Compound	Symmetry	Method	Bulk elastic modulus [GPa]
Sc2ZrRh4Zn	No. 166	DFT-r2SCAN	165
AuSbS	No. 29	r2SCAN+D4	35